First-principles data

[PBEsol+DMFT] VZnHgGa (Pmma): γ = 9.472 mJ/(mol K²)
[PBEsol+DMFT] Ru3Al2B2 (Cmmm), (100) surface, 6.0 Å thick layer: γ = 8.519 mJ/(mol K²)
[PBEsol+DMFT] CoPt2Cu2Al (Fmm2), at 3 GPa: γ = 28.218 mJ/(mol K²)
[PBEsol+DMFT] D022 vanadium trialuminide (VAl3) (I4/mmm), +4.5% shear, axes [100] and [001]: γ = 3.056 mJ/(mol K²)
[PBEsol+DMFT] Nb3Hf3GeSi2 (P-62m), in the Zr3Hf3GeSi2 lattice: γ = 12.006 mJ/(mol K²)
[PBEsol+DMFT] W2MoSi2C5 (P3m1): γ = 10.53 mJ/(mol K²)
[PBEsol+DMFT] RuAl7 (P4/mmm): γ = 7.728 mJ/(mol K²)
[PBEsol+DMFT] FeNi2Al4 (I4/mmm): γ = 20.195 mJ/(mol K²)
[PBEsol+DMFT] Ti2AlN (P63/mmc): γ = 5.200 mJ/(mol K²); vs observed: Sommerfeld coefficient = 5.92 mJ/(mol K²) (MAX phase, low-temperature heat capacity)
[PBEsol+DMFT] CaTi2O4 (Cmcm): γ = 10.451 mJ/(mol K²)
[PBEsol+DMFT] FeGa2Al6 (P-62m), (10-10) surface, 18.2 Å film: γ = 15.885 mJ/(mol K²)
[PBEsol+DMFT] dipalladium silicide (Pd2Si) (I4/mmm): γ = 3.921 mJ/(mol K²); vs observed: Pd2Si (P-62m): Sommerfeld coefficient = 1.659 mJ/(mol K²) (low-temperature specific heat)
[PBEsol+DMFT] CoNiV2Sb4 (P-3m1), +0.75% biaxial strain parallel to (0001): γ = 25.320 mJ/(mol K²)
[PBEsol+DMFT] RbTiBr3 (P63/mmc), -0.8% biaxial strain parallel to (11-20): γ = 56.45 mJ/(mol K²)
[PBEsol+DMFT] V5S4 (I4/m): γ = 18.873 mJ/(mol K²)
[PBEsol+DMFT] ZrNbNi2Ge4 (P4mm): γ = 21.344 mJ/(mol K²)
[PBEsol+DMFT] Ni8P (I4/mmm): γ = 67.464 mJ/(mol K²)
[PBEsol+DMFT] TiV3Mn8 (P-4m2): γ = 81.67 mJ/(mol K²)
[PBEsol+DMFT] CoPt4Pd (P4/mmm): γ = 76.56 mJ/(mol K²)
[PBEsol+DMFT] Hf2TiVN2 (Pm): γ = 8.274 mJ/(mol K²)
[PBEsol+DMFT] WCo3 (R-3m): γ = 16.628 mJ/(mol K²)
[PBEsol+DMFT] TaCo6Ti5 (Cmmm): γ = 73.93 mJ/(mol K²)
[PBEsol+DMFT] Nb2Mo3 (R-3m): γ = 7.525 mJ/(mol K²); vs observed: Nb0.4Mo0.6 (alloy, bcc, Im-3m): Sommerfeld coefficient = 1.62 mJ/(mol K²)
[PBEsol+DMFT] AgNiPd3Sn (R3m): γ = 22.626 mJ/(mol K²)